First-principles data

formula; symmetry; system; functional; remark; result
Ca2SnO2S2; C2/m; electrons; r²SCAN + SOC; -; "Seebeck coefficient at 600 K (doping 1e+18 per cm³) -708 μV/K; Seebeck coefficient at 600 K (doping 1e+19 per cm³) -510 μV/K; Seebeck coefficient at 600 K (doping 1e+20 per cm³) -312 μV/K; Seebeck coefficient at 600 K (doping 1e+21 per cm³) -122 μV/K"
Ti2PdPt; P4/mmm, No. 123; -; r2SCAN; -; "electrons per atom (filled shells, Ti 3d) 2.8; band centre from the Fermi level (filled shells, Ti 3d) -2.00 eV; electrons per atom (filled shells, Pd 4d) 9.2; band centre from the Fermi level (filled shells, Pd 4d) -3.93 eV; electrons per atom (filled shells, Pt 5d) 8.9; band centre from the Fermi level (filled shells, Pt 5d) -4.11 eV"
YMn8Fe4; Cm; -; r2SCAN; -; states at the Fermi level 0.72 per eV per atom
Mg3RhCu2In3; P-62m, No. 189; -; r2SCAN; -; "nearest neighbours (Mg–Rh) 2.63 Å; nearest neighbours (Mg–Cu) 2.80 Å; nearest neighbours (Rh–In) 2.88 Å"
(110)-oriented Zr2CoNiSb2 surface; I-42d, No. 122; film thickness 8.5 Å; BEEF-vdW; doubtful: it includes the strain energy of another functional's geometry; surface energy 1.33 J/m2
Hf3O3N2; Cm; S on N's site, site 2a at 0.62 0 0.69; r²SCAN with HSE06 band edges; -; transition level above valence band (+1/-2) 3.90 eV
Ba3ScBi2O9; P-3m1, No. 164; neutral V_Bi center, periodic cell with 30 atoms; optB88-vdW; -; density of states within about 0.4 eV of the Fermi level 0.659 states/eV per atom
La4NiZn3; P4/mmm, No. 123; -; r2SCAN; -; "states at the Fermi level per eV per atom of its element (La 5d) 1.19; states at the Fermi level per eV per atom of its element (La 4f) 0.11; states at the Fermi level per eV per atom of its element (Ni 3d) 0.42; states at the Fermi level per eV per atom of its element (Zn 3d) 0.020"